DFT results

Compound & Space group & Functional & Modulus of rigidity (G) [GPa] & Young's modulus [GPa] & Transverse contraction ratio & Calculated density [g/cc] & Bulk modulus [GPa] & Universal elastic anisotropy (A_U) \\
\hline
hexagonal CaPtGa & P-62m & r²SCAN & 25.7 & 70.2 & 0.37 & 8.57 & 88.1 & 2.0 \\